Computed values

- Tl3CaNi2F9 in P-3m1: r2SCAN+U mean Bader basin volume (Tl) 25.3 Å³, mean Bader basin volume (Ca) 11.1 Å³, mean Bader basin volume (Ni) 8.7 Å³, mean Bader basin volume (F) 13.1 Å³
- Na6ZrO5 in I4mm: DFT-r2SCAN mean Bader basin volume (Na) 8.7 Å³, mean Bader basin volume (Zr) 11.5 Å³, mean Bader basin volume (O) 19.1 Å³
- CaSb2S4 in C2: r2SCAN+rVV10 mean Bader basin volume (Ca) 13.9 Å³, mean Bader basin volume (Sb) 23.0 Å³, mean Bader basin volume (S) 29.3 Å³
- Ni6Ge2P in P-62m: DFT-r2SCAN mean Bader basin volume (Ni) 10.7 Å³, mean Bader basin volume (Ge) 13.4 Å³, mean Bader basin volume (P) 12.0 Å³
- Sr10Fe10O27 in Pmm2: r2SCAN+U mean Bader basin volume (Sr) 15.6 Å³, mean Bader basin volume (Fe) 8.3 Å³, mean Bader basin volume (O) 12.5 Å³
- AgBiS2 in R-3m: r2SCAN+rVV10 mean Bader basin volume (Ag) 31.7 Å³, mean Bader basin volume (Bi) 21.8 Å³, mean Bader basin volume (S) 29.3 Å³
- CuPO4 in P21/c: DFT-r2SCAN mean Bader basin volume (Cu) 9.0 Å³, mean Bader basin volume (P) 2.8 Å³, mean Bader basin volume (O) 13.9 Å³
- BaAcO2Br in I4mm: r2SCAN+rVV10 mean Bader basin volume (Ba) 26.4 Å³, mean Bader basin volume (Ac) 25.2 Å³, mean Bader basin volume (O) 15.7 Å³, mean Bader basin volume (Br) 40.4 Å³
- Tm2Au in Pnma: DFT-r2SCAN mean Bader basin volume (Tm) 18.3 Å³, mean Bader basin volume (Au) 37.6 Å³
- Sr2MgIrGa2 in Ibam: DFT-r2SCAN mean Bader basin volume (Sr) 23.1 Å³, mean Bader basin volume (Mg) 7.9 Å³, mean Bader basin volume (Ir) 27.1 Å³, mean Bader basin volume (Ga) 34.9 Å³
- SrAu3 in Pmmm: DFT-r2SCAN mean Bader basin volume (Sr) 18.7 Å³, mean Bader basin volume (Au) 27.1 Å³
- AgAsO3 in C2/c: DFT-r2SCAN mean Bader basin volume (Ag) 18.4 Å³, mean Bader basin volume (As) 8.4 Å³, mean Bader basin volume (O) 14.9 Å³